First-principles data

NiPtPb2 (P-3m1) by DFT-r2SCAN => cell volume 81.88 Å³, number of formula units Z 1
Ca2La3Ge5 (P21/c) by DFT-r2SCAN => unit cell volume (Z = 4) 1054 Å³, volume per atom 26.36 Å³
D022 TaNi3 (I4/mmm) by r²SCAN+rVV10 => volume of the unit cell (8 atoms) 95.16 Å³
Pb3GeSn2 (Cm) by MACE-MPA-0 (machine-learned potential) => unit cell volume (12 atoms) 440.5 Å³
Ba2AsSe4 (P2_1/m) by r²SCAN+rVV10 => unit cell volume (14 atoms) 421.8 Å³
CrP2S7 (C2) by r²SCAN+rVV10 => cell volume V (20 atoms) 486.6 Å³
AgTeO3 (C2/m) by rev-vdW-DF2 => conventional cell volume (Z = 4) 307.2 Å³
Li2SiO3 (Cmc21) by RPBE => unit cell volume 253.2 Å³, number of atoms in the cell 24, volume per atom 10.55 Å³
Hf2ZrCo3Zn3In3 (Imm2) by r²SCAN+rVV10 => volume of the unit cell 378.5 Å³, number of formula units Z 2, volume per atom 15.77 Å³
Bi3Sb2S (C2/m) by DFT-PBEsol => cell volume V (Z = 2) 347.8 Å³, volume per atom 28.98 Å³
KAuSe2 (P2/m) by DFT-r2SCAN => unit cell volume (4 atoms) 119.6 Å³
ZrSc2Ir6Co3 (C2/m) by PET-OMat-S (machine-learned potential) => cell volume V (24 atoms) 350.0 Å³
Ti6MoIr (Pm-3) by DFT-r2SCAN => conventional cell volume 128.1 Å³, number of atoms in the cell 8
Sc2CoPd (Fm-3m) by DFT-r2SCAN => cell volume V (Z = 4) 271.0 Å³
HfZrSi2 (Pmc21) by DFT-PBE => unit cell volume 139.7 Å³, number of formula units Z 2
LaTaAs (P4/nmm) by PET-MAD-S 1.6 (machine-learned potential) => unit cell volume (Z = 2) 135.8 Å³